First-principles data

formula  symmetry  theory  remark  result
RuPo2  R3  r²SCAN+rVV10  -  unit-cell volume (hexagonal axes) 739.3 Å³; number of atoms in the cell 27
triiron aluminide  #225  vdW-DF3-opt2  -  cell volume V (Z = 4) 184.5 Å³; volume per atom 11.53 Å³
CdRaSiTe4  #40  r²SCAN+rVV10  -  unit cell volume (Z = 4) 1042 Å³
CsCl-type CaTl  Pm-3m  PET-OMAD-S (machine-learned potential)  -  conventional cell volume 56.00 Å³; number of atoms in the cell 2; volume per atom 28.00 Å³
O3SrTc  #221  DFT (r2SCAN)  -  unit cell volume 62.15 Å³; number of atoms in the cell 5; volume per atom 12.43 Å³
Tb2MnVO8  I-4m2  DFT (r2SCAN)  -  volume of the unit cell 319.2 Å³; number of formula units Z 2
SnSi2O6  C222  rigid-ion Morse (force field)  -  cell volume 302.5 Å³; number of formula units Z 2; volume per atom 16.80 Å³
CrHO8Se3  #62  r²SCAN+U  -  cell volume (Z = 4) 758.2 Å³
Sn2TiSe6  R-3  rVV10  doubtful: it relaxed to a cell whose proportions differ from the given one's by over 8%  volume of the conventional unit cell (hexagonal axes, 27 atoms) 691.2 Å³
GeIn2Ni3  #191  DFT (PBEsol)  -  unit cell volume 94.96 Å³; number of formula units Z 1
Au2CuGa  #225  PET-MAD-S 1.6 (machine-learned potential)  -  conventional cell volume 243.1 Å³; number of atoms in the cell 16
GeHfO8Ti2  #143  optB88-vdW  -  unit cell volume (Z = 1) 296.3 Å³
Ca2HfZrSb4  P2/m  r²SCAN+rVV10  -  cell volume V (8 atoms) 222.1 Å³; volume per atom 27.76 Å³
ZnGeO3  Ibam  DFT (r2SCAN)  -  conventional cell volume (40 atoms) 531.3 Å³; volume per atom 13.28 Å³
Ge3O4Sn  #166  SevenNet-0 (machine-learned potential)  doubtful: it relaxed to a cell whose proportions differ from the given one's by over 8%  unit cell volume (hexagonal axes) 398.3 Å³; number of atoms in the cell 24
Cu3Li  #221  vdW-DF2  -  unit cell volume (4 atoms) 53.02 Å³